Simulation summary

Within HSE, MnH₂P₂O₇ (space group C2/c, No. 15) is found to have a computed smallest direct band-gap energy Eg,dir of 5.82 eV.

Within r²SCAN, ScCuZn2 (space group Fm-3m) is found to have a g(EF) of 0.36 per eV per atom.